When PdAu₆Zn₅ (Cmmm) is calculated with DFT (r2SCAN), the bare Drude plasma energy is 7.21 eV, the lowest principal unscreened plasma frequency is 6.99 eV, the localized surface plasmon resonance quality factor −ε1/ε2 at 633 nm is 1.3, the fraction of incident sunlight absorbed by an opaque specimen is 22 %, the luminous transmittance T_lum for a 10 nm thin film is 35 % and the hyperbolic spectral bandwidth Δ(ħω) is 0.00 eV.
When Sr₂PdSi₃ (Fmmm) is calculated with DFT (r2SCAN), the bare Drude plasma energy is 3.04 eV, the lowest principal unscreened plasma frequency is 1.72 eV, the lowest plasmon energy is 12.72 eV, the fraction of incident sunlight absorbed by an opaque specimen is 57 %, the luminous transmittance T_lum for a 10 nm thin film is 46 % and the hyperbolic spectral bandwidth Δ(ħω) is 0.00 eV.
When MgPd2Ga2 (P4/mbm) is calculated with DFT (r2SCAN), the bare Drude plasma energy is 5.14 eV, the lowest plasmon energy is 13.78 eV, the localized surface plasmon resonance quality factor −ε1/ε2 at 633 nm is 0.38, the fraction of incident sunlight absorbed by an opaque specimen is 37 %, the luminous transmittance T_lum for a 10 nm thin film is 26 % and the hyperbolic spectral bandwidth Δ(ħω) is 0.00 eV.
When Ti6IrTe2 (P-62m) is calculated with DFT (r2SCAN), the bare Drude plasma energy is 2.81 eV, the lowest principal unscreened plasma frequency is 1.72 eV, the lowest plasmon energy is 17.67 eV, the localized surface plasmon resonance quality factor −ε1/ε2 at 633 nm is 0.11, the fraction of incident sunlight absorbed by an opaque specimen is 42 % and the luminous transmittance T_lum for a 10 nm thin film is 23 %.
We ran DFT (r2SCAN) on YRu₂GeSi (I4mm) and found that its bare Drude plasma energy is 4.46 eV, its lowest principal unscreened plasma frequency is 3.96 eV, its lowest plasmon energy is 18.04 eV, its fraction of incident sunlight absorbed by an opaque specimen is 49 %, its luminous transmittance T_lum for a 10 nm thin film is 30 % and its hyperbolic spectral bandwidth Δ(ħω) is 0.00 eV.
When Zn₄Ga₉Al₁₁ (Cmmm) is calculated with DFT (r2SCAN), the bare Drude plasma energy is 7.92 eV, the lowest principal unscreened plasma frequency is 7.14 eV, the lowest plasmon energy is 14.40 eV, the localized surface plasmon resonance quality factor −ε1/ε2 at 633 nm is 1.6, the fraction of incident sunlight absorbed by an opaque specimen is 10 % and the luminous transmittance T_lum for a 10 nm thin film is 8 %.
When ScPt₉Ga₂ (P4/mmm) is calculated with DFT (r2SCAN), the bare Drude plasma energy is 4.01 eV, the lowest principal unscreened plasma frequency is 3.48 eV, the lowest plasmon energy is 20.91 eV, the fraction of incident sunlight absorbed by an opaque specimen is 41 %, the luminous transmittance T_lum for a 10 nm thin film is 11 % and the hyperbolic spectral bandwidth Δ(ħω) is 0.00 eV.
We ran DFT (r2SCAN) on Sc₃Pt₂Zn (P3̄m1) and found that its bare Drude plasma energy is 4.92 eV, its lowest principal unscreened plasma frequency is 3.88 eV, its lowest plasmon energy is 12.78 eV, its localized surface plasmon resonance quality factor −ε1/ε2 at 633 nm is 0.57, its fraction of incident sunlight absorbed by an opaque specimen is 41 % and its luminous transmittance T_lum for a 10 nm thin film is 49 %.
We ran DFT (r2SCAN) on Nb3NiB7 (Cmcm) and found that its bare Drude plasma energy is 3.89 eV, its lowest principal unscreened plasma frequency is 3.66 eV, its lowest plasmon energy is 23.36 eV, its localized surface plasmon resonance quality factor −ε1/ε2 at 633 nm is 0.12, its fraction of incident sunlight absorbed by an opaque specimen is 39 % and its luminous transmittance T_lum for a 10 nm thin film is 19 %.
When TaNbSn (I4mm) is calculated with DFT (r2SCAN), the bare Drude plasma energy is 4.09 eV, the lowest principal unscreened plasma frequency is 3.89 eV, the lowest plasmon energy is 7.61 eV, the fraction of incident sunlight absorbed by an opaque specimen is 45 %, the luminous transmittance T_lum for a 10 nm thin film is 20 % and the hyperbolic spectral bandwidth Δ(ħω) is 0.00 eV.
When ThPt3Si (I4mm) is calculated with DFT (r2SCAN), the bare Drude plasma energy is 3.56 eV, the lowest principal unscreened plasma frequency is 3.47 eV, the lowest plasmon energy is 14.99 eV, the fraction of incident sunlight absorbed by an opaque specimen is 45 %, the luminous transmittance T_lum for a 10 nm thin film is 30 % and the hyperbolic spectral bandwidth Δ(ħω) is 0.00 eV.
When Mg₅Au (Cmmm) is calculated with DFT (r2SCAN), the bare Drude plasma energy is 7.05 eV, the lowest principal unscreened plasma frequency is 6.61 eV, the lowest plasmon energy is 10.64 eV, the localized surface plasmon resonance quality factor −ε1/ε2 at 633 nm is 1.3, the fraction of incident sunlight absorbed by an opaque specimen is 18 % and the luminous transmittance T_lum for a 10 nm thin film is 18 %.
We ran DFT (r2SCAN) on Ba2Ca2Mg15 (R-3m) and found that its bare Drude plasma energy is 3.64 eV, its lowest principal unscreened plasma frequency is 3.49 eV, its lowest plasmon energy is 9.64 eV, its localized surface plasmon resonance quality factor −ε1/ε2 at 633 nm is 1.6, its fraction of incident sunlight absorbed by an opaque specimen is 22 % and its luminous transmittance T_lum for a 10 nm thin film is 35 %.
When Mg₂HfPt₉ (P4/mmm) is calculated with DFT (r2SCAN), the bare Drude plasma energy is 4.83 eV, the lowest principal unscreened plasma frequency is 4.14 eV, the lowest plasmon energy is 21.33 eV, the fraction of incident sunlight absorbed by an opaque specimen is 39 %, the luminous transmittance T_lum for a 10 nm thin film is 12 % and the hyperbolic spectral bandwidth Δ(ħω) is 0.00 eV.
When TiVSb (Pmmn) is calculated with DFT (r2SCAN), the bare Drude plasma energy is 1.54 eV, the lowest principal unscreened plasma frequency is 1.26 eV, the lowest plasmon energy is 18.02 eV, the fraction of incident sunlight absorbed by an opaque specimen is 46 %, the luminous transmittance T_lum for a 10 nm thin film is 22 % and the hyperbolic spectral bandwidth Δ(ħω) is 0.00 eV.
When Zr2CBi (P63/mmc) is calculated with DFT (r2SCAN), the bare Drude plasma energy is 5.45 eV, the lowest principal unscreened plasma frequency is 3.46 eV, the lowest plasmon energy is 16.99 eV, the localized surface plasmon resonance quality factor −ε1/ε2 at 633 nm is 0.09, the fraction of incident sunlight absorbed by an opaque specimen is 41 % and the luminous transmittance T_lum for a 10 nm thin film is 30 %.